Simulation summary

[r²SCAN shifted to the HSE06 gap] monoclinic K2Cd(N3)4 (C2/m, monoclinic): calculated absorption threshold measured from the band-gap energy = 0.33 eV, lowest photon energy with direct absorption coefficient α_dir ≥ 10 μm⁻¹ = 5.04 eV, absorption coefficient at 589 nm from direct transitions = 0.00 per μm, ideal PCE at 0.5 μm absorber thickness (direct transitions only) = 0.0 %
[r²SCAN+rVV10] rhombohedral SrBi2O4 (R-3m, rhombohedral): calculated E_g^dir = 2.84 eV, bandgap calculated with spin–orbit coupling (SOC) = 2.50 eV
[r²SCAN+rVV10 with HSE06 band edges] Hg2As3Br (C2/c), O on Br's site, in the growth that favours it most: formation energy for E_F in the middle of the band gap = 1.52 eV
[r²SCAN+rVV10] Fr2SiSb2 (Ibam): E_hull = 39 meV atom⁻¹, density = 5.46 g/cm3, formation energy with SOC = -0.414 eV per atom